## CrMoO4 in Cmmm, (010) surface
RPBE results
RPBE-calculated adsorption energy E_ads for OH: 0.24 eV
RPBE-calculated adsorption energy E_ads for OOH: 3.32 eV
OH adsorption energy minus OOH adsorption energy using the RPBE functional: -3.076 eV